Simulation summary

## tetragonal ThSiTe [I4/mmm, tetragonal]
r2SCAN+rVV10 results
occupation n_6d per Th atom: 2.8
occupation n_5f per Th atom: 0.6
centroid of the occupied Th 5f PDOS (EF = 0): -1.80 eV
occupation n_3p per Si atom: 2.6
centroid of the occupied Si 3p PDOS (EF = 0): -2.17 eV
occupation n_5s per Te atom: 1.6

## tetragonal GdCr4Al8 [I4/mmm, tetragonal]
r2SCAN meta-GGA results
occupation n_5d per Gd atom: 2.4
centroid of the occupied Gd 5d PDOS (EF = 0): -2.48 eV
occupation n_4f per Gd atom: 7.0
centroid of the occupied Gd 4f PDOS (EF = 0): -5.36 eV
occupation n_3d per Cr atom: 5.1
centroid of the occupied Cr 3d PDOS (EF = 0): -2.45 eV

## monoclinic SrAu2(SO4)4 [C2/m, monoclinic]
r2SCAN meta-GGA results
occupation n_5d per Au atom: 8.9
barycentre of the filled part of the Au 5d band referenced to the valence band edge Ev: -3.41 eV
occupation n_3p per S atom: 1.2
barycentre of the filled part of the S 3p band referenced to the valence band edge Ev: -6.18 eV
occupation n_2p per O atom: 4.8
barycentre of the filled part of the O 2p band referenced to the valence band edge Ev: -3.08 eV

## AuSe [C2/c]
r2SCAN meta-GGA results
occupation n_5d per Au atom: 9.5
centroid of the occupied Au 5d PDOS (EF = 0): -4.31 eV
occupation n_4p per Se atom: 4.5
centroid of the occupied Se 4p PDOS (EF = 0): -3.94 eV